DFT results

Crystal, Symmetry, Case, expt., Functional, Remark, Result
barium terbium sulfide BaTb2S4, Pnma, "Cl atom occupying a S lattice site (Cl_S), site 4c at 0.48 0.25 0.28", -, HSE06, 4f levels left out, trap level E_t − E_v (+/0) 2.55 eV; trap depth E_c − E_t (+/0) 0.03 eV
Si0.84375Ge0.15625/Si0.53125Ge0.46875 on Si(001), -, -, -, HSE06 + spin-orbit coupling, -, barrier height for electrons going from Si0.84375Ge0.15625 to Si0.53125Ge0.46875 0.122 eV; barrier height for holes going from Si0.84375Ge0.15625 to Si0.53125Ge0.46875 -0.324 eV; calculated bandgap of Si0.84375Ge0.15625 1.001 eV; calculated bandgap of Si0.53125Ge0.46875 0.799 eV
tantalum molybdenum selenide Ta4MoSe10, R3m, -, -, r²SCAN+rVV10, -, calculated energy band gap 0.00 eV
CdCu2SSe3Si, Cm, "carriers: holes, per-atom: 0.1", -, r²SCAN, -, "r2SCAN-calculated critical temperature for superconductivity at a hole doping level of 0.1 per atom 0.2 K; anisotropic T_c at a doping of 0.1 holes per atom (r2SCAN) 0.3 K; λ (r2SCAN, 0.1 holes/atom) 0.36; Allen–Dynes log-average phonon frequency (0.1 holes/atom, r2SCAN) 11.9 meV"
intermetallic Ni2TiIn, Fm-3m, -, -, r²SCAN, -, dν/dP of the highest-wavenumber mode 2.9 cm-1/GPa; Grueneisen coefficient of the highest-lying vibrational mode 2.10; smallest Gruneisen parameter of phonon modes at 50 cm-1 and above 1.94; B 164 GPa
Co2GeNSr, Cmcm, "(100) slab, 5.8 Å film", -, r²SCAN, -, calculated energy band gap 0.00 eV
51R-SiC, R3m, -, "SiC (4H, P63mc): electron mass 0.42 m_e (in the basal plane, axially averaged analysis, ODCR), electron mass 0.29 m_e (along c, axially averaged analysis, ODCR)", r²SCAN, -, ab-plane effective electron mass 0.34 m0; effective electron mass in the c direction 37 m0
TGG (Ga5O12Tb3), -, -, -, r²SCAN, -, Tb 5d orbital occupancy per atom 1.1; occupied Tb 5d band centre relative to the VBM -2.34 eV; Ga 4s orbital occupancy per atom 0.5; occupied Ga 4s band centre relative to the VBM -5.14 eV; Ga 4p orbital occupancy per atom 0.8; occupied Ga 4p band centre relative to the VBM -2.97 eV